Simulation summary

CaZrNi10 (Pmmm, no. 47) / r²SCAN+SOC / orbital moments (spins along a, Zr) -0.004 μB